Computed values

TlAlSb$_2$ (space group I$\bar{4}$2d) was studied in PBEsol, where its lowest optical-branch frequency at the BZ center (negative for an imaginary mode) equals 29.93 cm-1. Within r2SCAN, GaFeMn (space group I4mm) (remark: doubtful) is found to have a lowest optical-branch frequency at the BZ center (negative for an imaginary mode) of 184.8 cm-1. SnZnAg$_2$S$_2$Se$_2$ (space group Fmm2) was studied in r2SCAN, where its lowest optical-branch frequency at the BZ center (negative for an imaginary mode) equals 35.44 cm-1. Within HSE06, Sn$_2$Cu (space group Fm$\bar{3}$m) (on the lattice of IrSn2) is found to have a lowest optical-branch frequency at the BZ center (negative for an imaginary mode) of 123.0 cm-1.